K3MoO(SH)S3 (space group Pmn21)
functional: r2SCAN+rVV10 and r2SCAN
remark: signs depend on the cell's orientation
e15 coefficient: 0.08 C/m²
e24 coefficient: 0.00 C/m²
e31 coefficient: 0.11 C/m²
e32 coefficient: 0.08 C/m²
e33 coefficient: 0.01 C/m²